First-principles data

Within r2SCAN+rVV10, C (Fmmm) is found to have a permittivity at 633 nm (ε1) of 4.6 and a permittivity at 633 nm (ε2) of 5.8.
orthorhombic CrFeB₂ (Amm2, orthorhombic) was studied in r2SCAN, where its resistivity times mean free path along worst axis equals 13.5 ×10⁻¹⁶ Ω m² and its spin polarisation of current equals -31 %.
β-HfNI was studied in r2SCAN+rVV10, where its formation energy equals -1.6 eV per atom.
trigonal HfTi₃C₂S₂ (P3m1, trigonal) was studied in r2SCAN, where its mean interband ε2 from 800 to 2500 nm equals 36.
Within r2SCAN+D3(BJ), monoclinic Hf₂Se₃ (C2/m, monoclinic) is found to have a density of states within about 0.2 eV of the Fermi level of 0.419 states/eV per atom.
The Se self-interstitial in tetragonal MgCdSe₂ (P4̄m2, tetragonal) was studied in HSE06, where its transition level above valence band (+2/+1) equals 0.02 eV, its transition level below conduction band (+2/+1) equals 2.47 eV, its transition level above valence band (+1/0) equals 0.38 eV and its transition level below conduction band (+1/0) equals 2.12 eV.
Within LDA, monoclinic AgAuAs₂O₄ (Pm, monoclinic) (remark: doubtful) is found to have a hole mass (harmonic mean over directions) of 0.558 m_e.
Within r2SCAN, rhombohedral CaSc₂PaS₆ (R3, rhombohedral) is found to have a sizes of spin moments (with spin-orbit coupling, Pa) of 0.81 μB and a net spin moment (with spin-orbit coupling) of 0.92 μB per formula unit.
Within HSE06, trigonal Pu₂O₂S (P3̄m1, trigonal) is found to have a computed band gap of 2.3 eV.
Within r2SCAN, the (0001) surface of TmMnGe (P-62m) (ending in Mn3Ge2 over Tm3Ge) is found to have a work function of 4.4 eV.
hexagonal Zr₉Ta₄Pt (P6₃/mmc, hexagonal) was studied in r2SCAN, where its plasma frequency equals 1.80 eV, its rms Fermi velocity equals 1.51 ×10⁵ m/s, its resistivity times mean free path equals 25.7 ×10⁻¹⁶ Ω m², its lowest plasma frequency equals 1.52 eV, its highest plasma frequency equals 2.25 eV and its resistivity times mean free path along best axis equals 17.7 ×10⁻¹⁶ Ω m².
trigonal BaGa₂H₂ (P3̄m1, trigonal) was studied in r2SCAN, where its percent change of axes for 1 percent of volume (a) equals 0.24 and its percent change of axes for 1 percent of volume (c) equals 0.53.
monoclinic Tl₃In₂I₅ (C2/m, monoclinic) was studied in MS0 (remark: doubtful: it includes the strain energy of another functional's geometry), where its formation energy equals -0.6 eV per atom.
Within r2SCAN, Ag6IrF12 (R-3) is found to have a states at the Fermi level per eV per atom of its element (Ag 4d) of 0.48, a states at the Fermi level per eV per atom of its element (Ir 5d) of 2.12 and a states at the Fermi level per eV per atom of its element (F 2p) of 0.18.
Within HSE06, orthorhombic Al₂Te₃ (Imm2, orthorhombic) is found to have a computed least direct gap of 1.71 eV and a computed band gap with spin-orbit coupling of 1.65 eV. Measurements on Al2Te3 (hexagonal, P63mc) find a band gap of 2.2 eV. Measurements on Al2Te3 (phase not stated) find a band gap of 2.4 eV.
Within r2SCAN, hexagonal AgCuSc₂O₄ (P6̄m2, hexagonal) is found to have an electron Frohlich coupling of 1.52, an electron polaron binding of 106 meV, an electron polaron mass of 1.3 m_e, a hole Frohlich coupling of 3.48 and a mean longitudinal polar phonon of 69 meV.